Computed values

C7H14ClN10O6Pr in #2 was studied in r2SCAN+rVV10 (remark: 4f levels left out), where its monolayer EA equals 2.03 eV, its layer height h from lowest to highest nucleus equals 9.14 Å, its basal spacing of the crystal equals 8.52 Å and its shortest interlayer contact equals 1.86 Å.

BiOCl in #129 was studied in r2SCAN+rVV10, where its monolayer EA equals 4.52 eV, its layer height h from lowest to highest nucleus equals 5.31 Å, its strain ε of the layer when freed from the bulk equals -0.9 %, its basal spacing of the crystal equals 7.38 Å and its shortest interlayer contact equals 3.52 Å.

Within r2SCAN+rVV10, Zr2HfSe6 in #162 is found to have a monolayer EA of 5.10 eV, a layer height h from lowest to highest nucleus of 3.13 Å, a strain ε of the layer when freed from the bulk of 0.0 %, a basal spacing of the crystal of 6.19 Å and a shortest interlayer contact of 3.75 Å.